| crystal | space group | theory | result |
|---|---|---|---|
| LaCu2BiO2Te2 | P4mm | SevenNet-l3i5 (machine-learned potential) | conventional cell volume (8 atoms) 164.2 Å³ |
| Nb2MoO6 | P4_2/mnm | r2SCAN meta-GGA | volume of the unit cell (18 atoms) 208.0 Å³ |
| NbW3Mo8 | Cmmm | DFT (PBEsol) | volume of the conventional unit cell 373.8 Å³; number of atoms in the cell 24; volume per atom 15.58 Å³ |
| Zn2ScTe4 | C2/m | r²SCAN+rVV10 | unit-cell volume (Z = 2) 409.4 Å³ |